formula & theory & remark & result \\
\hline
Au3In with Pb on 3 of 6 In sites & r²SCAN & it fails the test of stability & volume change on forming from the elements -1.52 %; heat of formation -0.0720 eV/atom; energy above competing phases 0.023 eV/atom \\
Au$_{7}$In$_{3}$ in which lead replaces 2 of 18 indium atoms & r²SCAN & it fails the test of stability & volume change on forming from the elements -4.03 %; heat of formation -0.1495 eV/atom; energy above competing phases 0.0077 eV/atom \\
NiAl$_{3}$ with Co substituted for 2 of the 8 Ni atoms and In for 10 of the 24 Al atoms & r²SCAN & it fails the test of stability & volume change on forming from the elements -7.72 %; heat of formation -0.219 eV/atom; energy above competing phases 0.18 eV/atom \\
compound Au$_{2}$Pb & r²SCAN & - & volume change on forming from the elements -2.11 %; heat of formation -17.88 kJ/mol; energy above competing phases -6.0 kJ/mol; Young's modulus 58.3 GPa; bulk modulus 93 GPa; shear modulus 21 GPa \\
compound Ni$_{2}$In & r²SCAN & - & volume change on forming from the elements -13.77 %; heat of formation -3.00 kJ/mol; energy above competing phases 39.93 kJ/mol \\
Cu$_{9}$Al$_{4}$ with Pt substituted for 14 of the 36 Cu atoms and In for 2 of the 16 Al atoms & r²SCAN & it fails the test of stability & volume change on forming from the elements -3.62 %; heat of formation -0.5175 eV/atom; energy above competing phases 0.0914 eV/atom \\
AgIn in which tin replaces 1 of 10 indium atoms & r²SCAN & it fails the test of stability & volume change on forming from the elements -1.25 %; heat of formation 0.0114 eV/atom; energy above competing phases 0.059 eV/atom \\
Cu$_{3}$Sn with Fe substituted for 6 of the 30 Cu atoms and Sb for 2 of the 10 Sn atoms & r²SCAN & - & volume change on forming from the elements -10.2 %; heat of formation 0.0342 eV/atom; energy above competing phases 0.055 eV/atom \\
AgZn in which antimony replaces 2 of 10 zinc atoms & r²SCAN & it fails the test of stability & volume change on forming from the elements -1.13 %; heat of formation 0.0370 eV/atom; energy above competing phases 0.0700 eV/atom \\
Au3Zn with Fe on 7 of 24 Au sites & r²SCAN & it fails the test of stability & volume change on forming from the elements -0.314 %; heat of formation -0.0664 eV/atom; energy above competing phases 0.066 eV/atom \\
AuSn$_{2}$ with Ag substituted for 3 of the 8 Au atoms and Pb for 8 of the 16 Sn atoms & r²SCAN & it fails the test of stability & volume change on forming from the elements 3.70 %; heat of formation -0.0294 eV/atom; energy above competing phases 0.067 eV/atom \\
CuSn in which aluminum replaces 1 of 10 tin atoms & r²SCAN & - & volume change on forming from the elements -3.87 %; heat of formation -0.0467 eV/atom; energy above competing phases 0.031 eV/atom \\
Ni2Ga3 & r²SCAN & - & volume change on forming from the elements -13.6 %; heat of formation -206.0 kJ/mol; energy above competing phases -20.0 kJ/mol; Young's modulus 196 GPa; bulk modulus 144 GPa; shear modulus 77 GPa \\
Ni$_{2}$In$_{3}$ in which silver replaces 4 of 8 nickel atoms & r²SCAN & - & volume change on forming from the elements -6.73 %; heat of formation -0.1033 eV/atom; energy above competing phases 0.036 eV/atom \\
AuSn with Pt on 5 of 10 Au sites & r²SCAN & - & volume change on forming from the elements -2.27 %; heat of formation -0.420 eV/atom; energy above competing phases 0.011 eV/atom \\
CuSn in which aluminum replaces 2 of 10 tin atoms & r²SCAN & it fails the test of stability & volume change on forming from the elements -2.86 %; heat of formation -0.0444 eV/atom; energy above competing phases 0.0588 eV/atom \\